crystal  space group  theory  average vacancy-set energy [eV]
Sc3Mo2Ge3  No. 193  r²SCAN  2.38
SrPd2Al9  I41/amd  r²SCAN  0.39
LaCu3Zn2  No. 63  r²SCAN  1.05
Sc5Ag3  No. 123  r²SCAN  1.51
La2ZnSb4  No. 115  r2SCAN+rVV10  1.45
Sr2Ag6In  No. 164  r²SCAN  0.79